Task: estimate the r²SCAN result for Au3La3Si2 (space group Cmcm, No. 63).
Answer: minimum Au–Si interatomic distance 2.52 Å, minimum La–Au interatomic distance 3.08 Å and minimum La–Si interatomic distance 3.21 Å

Q: What does r²SCAN give for Al3Ca3N5 (space group P-1, No. 2)?
A: The high-frequency dielectric constant is 4.80, the ε_ionic is 11.4, the index of refraction is 2.19, the birefringence magnitude is 0.038, the reflectivity below the band gap is 0.139 and the electronic dipole polarizability is 19.4 Å³ per formula unit.